{"compound": "Ca4Ag5Ge3", "space_group": "Cm, monoclinic", "method": "r²SCAN", "Ca-3d N(EF) per eV per Ca atom": 0.32, "Ag-4d N(EF) per eV per Ag atom": 0.034, "Ge-4s N(EF) per eV per Ge atom": 0.021, "Ge-4p N(EF) per eV per Ge atom": 0.31}
{"compound": "Pd6Sn2Si", "system": "slab model of the (10-10) surface, about 12 Å thick (on the ordered crystal's own axes), with Ag for the outermost Pd", "method": "HISS+SOC", "average DOS within approximately ±0.2 eV of the Fermi level [states/eV per atom]": 0.219}
{"compound": "cubic CaS(100) on tetragonal PrSF(001)", "method": "r2SCAN+rVV10 with HSE06 band edges", "remark": "4f levels left out", "VBO (CaS relative to PrSF) [eV]": 0.236, "CBO (CaS relative to PrSF) [eV]": 1.55}
{"compound": "CaMg30VO32", "space_group": "P4/mmm, tetragonal", "system": "at 300 K", "method": "r2SCAN+U", "phonon frequency at 50% of cumulative κ_lat (grain size 100 nm) [cm-1]": 170, "phonon frequency at 90% of cumulative κ_lat (grain size 100 nm) [cm-1]": 342}
{"compound": "Zn3BeSe4", "space_group": "I-42m, tetragonal", "method": "r²SCAN", "NLO coefficient d_powder [pm/V]": 13.0, "largest second-harmonic generation d coefficient for all-parallel polarisations [pm/V]": 17.8, "Miller's ratio [pm/V]": 0.094}
{"compound": "Sr2ErGaS5", "space_group": "Cmc2_1, orthorhombic", "method": "r²SCAN", "a-axis electron effective mass [mₑ]": 0.19, "electron effective mass along the c axis [mₑ]": 0.52, "effective mass of electrons along the crystallographic b axis [mₑ]": 1.6}
{"compound": "CaMgY2", "space_group": "P4mm, tetragonal", "system": "neutral yttrium-on-magnesium antisite defect, 32-atom cell", "method": "GGA-PBEsol", "average DOS within approximately ±0.4 eV of the Fermi level [states/eV per atom]": 1.296}
{"compound": "edgarbaileyite (Hg6Si2O7)", "system": "oxygen vacancy defect, site 4i at 0.19 0 0.88, in equilibrium with the phases into which the crystal would decompose", "method": "r2SCAN with HSE06 band edges", "remark": "further charges may be stable", "ΔHf (EF = E_VBM + Eg/2) [eV]": 2.67}
{"compound": "Nb2V10Au3Hg", "space_group": "Pmmm", "system": "(111) surface", "method": "GGA-PBEsol", "specific surface energy [J/m^2]": 2.49}
{"compound": "ScHf3Zr2", "space_group": "P-62m, hexagonal", "method": "r²SCAN", "calculated energy band gap [eV]": 0.00}
{"compound": "YF3", "space_group": "P6_3/m, hexagonal", "system": "free carriers (electrons)", "method": "HSE06 + SOC", "thermopower at 300 K for a doping level of 1e+18 cm⁻³ [uV/K]": -571, "thermopower at 300 K for a doping level of 1e+19 cm⁻³ [uV/K]": -374, "thermopower at 300 K for a doping level of 1e+20 cm⁻³ [uV/K]": -187, "thermopower at 300 K for a doping level of 1e+21 cm⁻³ [uV/K]": -59}
{"compound": "CdGe11Se12", "space_group": "Pmc2_1, orthorhombic", "method": "r2SCAN+rVV10", "V/N [Å^3/atom]": 24.0}
{"compound": "2D heterostructure PtTeS/MoTe2", "method": "r2SCAN+rVV10 with HSE06 band edges", "remark": "unreliable, as it has next to no gap; this method failed a lab check: barrier for holes", "VBO (MoTe2 relative to PtTeS) [eV]": 1.024}
{"compound": "TiO2", "space_group": "I4/mmm, tetragonal", "method": "r²SCAN", "ρ_calc [g cm⁻³]": 3.73, "formation energy ΔEcp relative to the most competing phases [meV/atom]": 44, "atomization energy per atom [eV atom⁻¹]": 6.74, "lab value": "TiO2 (phase not stated): cohesive energy = 1913 kJ/mol (standard enthalpy of atomisation at 298 K); TiO2 (rutile, P42/mnm): density = 4.26 g/cm³ (specific gravity)"}
{"compound": "Sc3Al3C", "space_group": "Fd-3m, cubic", "method": "r²SCAN", "dNN(Sc–C) [Å]": 2.34, "Al–Al nearest-neighbor distance [Å]": 2.66}
{"compound": "C19H13ClO2", "space_group": "P2_1, monoclinic", "method": "r2SCAN+rVV10", "V/N [Å^3/atom]": 9.7}
{"compound": "Ni5MnO4(BO3)2", "space_group": "Pmc2_1, orthorhombic", "method": "HSE", "largest absolute integrated magnetization in any Mn atomic sphere [Bohr magnetons]": 3.34, "largest absolute integrated magnetization in any Ni atomic sphere [Bohr magnetons]": 1.72, "largest absolute integrated magnetization in any O atomic sphere [Bohr magnetons]": 0.14}
{"compound": "Ir(111) coating on SnO2(100)", "method": "r2SCAN+rVV10 with HSE06 band edges", "ΦBn [eV]": 0.45}
{"compound": "Y3BiO3", "space_group": "C2/m", "system": "electrons", "method": "HSE06 + SOC", "thermopower at 900 K for a doping level of 1e+18 cm⁻³ [uV/K]": 381, "thermopower at 900 K for a doping level of 1e+19 cm⁻³ [uV/K]": 144, "thermopower at 900 K for a doping level of 1e+20 cm⁻³ [uV/K]": -339, "thermopower at 900 K for a doping level of 1e+21 cm⁻³ [uV/K]": -163}
{"compound": "La4IrPtSe2", "space_group": "P2/m, monoclinic", "system": "193Ir nuclear gamma resonance (NGR) spectrum", "method": "r2SCAN+rVV10", "chemical isomer shift of Ir relative to iridium metal [mm/s]": 3.76}
{"compound": "BaMgSi", "space_group": "P4/nmm", "method": "r2SCAN + SOC", "remark": "The undoped crystal's own electrons and holes change the coefficient by 10 μV/K or more up to 10²⁰ per cm³ at 300 K, up to 10²⁰ at 600 K and up to 10²¹ at 900 K, and the second set's often at heavier doping and lower temperature too. Those values hang on the overlap, and on giving electrons and holes the same relaxation time. r2SCAN can close a real gap. HSE06 gives these bands no gap", "a-axis electrical conductivity per relaxation time σ/τ of the undoped material at 300 K [×10¹⁸ per Ω m s]": 36, "a-axis electrical conductivity per relaxation time σ/τ of the undoped material at 600 K [×10¹⁸ per Ω m s]": 38, "a-axis electrical conductivity per relaxation time σ/τ of the undoped material at 900 K [×10¹⁸ per Ω m s]": 41, "intrinsic c-axis conductivity normalised by the relaxation time τ at 300 K [×10¹⁸ per Ω m s]": 12, "intrinsic c-axis conductivity normalised by the relaxation time τ at 600 K [×10¹⁸ per Ω m s]": 12, "intrinsic c-axis conductivity normalised by the relaxation time τ at 900 K [×10¹⁸ per Ω m s]": 12}
{"compound": "ζ-V2O5", "space_group": "C2/m, monoclinic", "method": "r²SCAN", "formation energy [eV atom⁻¹]": -2.44, "lab value": "V2O5 (Pmmn): formation enthalpy = -370.6 kcal/mol (298.15 K)"}
{"compound": "TiNi", "space_group": "Pnma, orthorhombic", "method": "r²SCAN", "L*": 77, "a* value": 0.00, "b* coordinate in CIELAB colour space": 0.00, "C* (CIELAB color)": 0.00}
{"compound": "Ge11Si18As3", "space_group": "P1, triclinic", "method": "r²SCAN", "average QTAIM charge of Ge [e]": -0.17, "average QTAIM charge of Si [e]": 0.23, "average QTAIM charge of As [e]": -0.77}
{"compound": "VWMnCo9", "space_group": "R3m, rhombohedral", "method": "r²SCAN", "V 3d orbital occupancy per atom": 3.9, "band center ε_3d − EF of occupied V states [eV]": -2.66, "W 5d orbital occupancy per atom": 5.1, "band center ε_5d − EF of occupied W states [eV]": -3.64, "Mn 3d orbital occupancy per atom": 5.7, "band center ε_3d − EF of occupied Mn states [eV]": -2.38}
{"compound": "Ag3ZnAl2", "space_group": "Imma, orthorhombic", "method": "r²SCAN", "real relative permittivity (n² − k²) at 633 nm": -20, "dielectric loss factor ε″ at 633 nm wavelength": 18}
{"compound": "SrNbSi2O7", "space_group": "C2, monoclinic", "method": "r2SCAN shifted to the HSE06 gap", "refractive index (589 nm, 46° from c)": 1.86, "refractive index at 589 nm for light polarized along b": 1.88, "n (λ = 589 nm, E at 37° to a)": 1.93}
{"compound": "HfGeSi", "space_group": "Cmcm, orthorhombic", "method": "GGA-PBEsol", "V/N [Å^3/atom]": 16.6}
{"compound": "ScCuSn", "space_group": "P6_3mc, hexagonal", "method": "r²SCAN", "unscreened Drude plasma energy [eV]": 1.98, "minimum unscreened plasma energy over polarizations [eV]": 1.39, "lowest plasmon frequency [eV]": 14.04, "solar absorptance αs (opaque) [%]": 49, "daylight transmittance of a 10 nm film [%]": 21, "width of the hyperbolic frequency range [eV]": 0.03}
{"compound": "TiNiIr", "space_group": "P6_3/mmc, hexagonal", "method": "r²SCAN", "Ti-3d N(EF) per eV per Ti atom": 0.38, "Ni-3d N(EF) per eV per Ni atom": 0.59, "Ir-5d N(EF) per eV per Ir atom": 0.59}
{"compound": "NbWCoCu", "space_group": "Pmm2, orthorhombic", "method": "MS-B86bl", "average DOS within approximately ±0.2 eV of the Fermi level [states/eV per atom]": 0.691, "avg. Fermi velocity vF [10⁵ m/s]": 3.665}
{"compound": "2H beta-GaSe", "system": "free carriers (electrons)", "method": "HSE06 + SOC", "maximum S²σ/τ at 300 K [×10¹⁰ W/(m K² s)]": 28, "maximum S²σ/τ at 600 K [×10¹⁰ W/(m K² s)]": 66, "maximum S²σ/τ at 900 K [×10¹⁰ W/(m K² s)]": 110}